K2PtAt6 (space group #128), compare: unasked by PBEsol → GGA-PBEsol bandgap E_g 0.37 eV
NdTbO3 (space group P3m1), compare: mixture by PBEsol (remark: 4f levels left out) → GGA-PBEsol bandgap E_g 3.93 eV